Calculated properties

According to r²SCAN, Ba2NdIrO6 in Fm-3m has a magnitude of the Ir spin magnetic moment with spin-orbit coupling, excluding 4f moments of 0.77 μB and a total spin moment without the 4f contribution (with SOC) of 1.78 μB per formula unit.